Task: estimate the PBEsol+SOC result for Ba<sub>2</sub>FeTaO<sub>6</sub> in Fm-3m (remark: not the ground state).
Answer: magnetic moment 0.5 Bohr magnetons per atom

Task: estimate the PBEsol result for CsFeSb in P4/nmm (under 4 GPa pressure).
Answer: magnetic moment 0.0 Bohr magnetons per atom

Q: What does r2SCAN+rVV10 give for Ca3Sn2O7 in Cmc21?
A: The magnetic moment is 0.0 Bohr magnetons per atom.

Task: estimate the r2SCAN result for Th2Fe2In in I4/mmm.
Answer: magnetic moment 0.9 Bohr magnetons per atom

Q: What does r2SCAN+U+rVV10 give for KMoOCl<sub>4</sub> in P2<sub>1</sub>/c?
A: The magnetic moment is 0.0 Bohr magnetons per atom.

Task: estimate the SCAN+rVV10 result for Ni2AgCu2 in I4mm.
Answer: magnetic moment 0.3 Bohr magnetons per atom

Q: What does SCAN give for α-Sm in R-3m (remark: 4f moments left out)?
A: The magnetic moment is 0.0 Bohr magnetons per atom.

Task: estimate the r2SCAN+rVV10 result for C2H3AgN3O4Re in P-1.
Answer: magnetic moment 0.0 Bohr magnetons per atom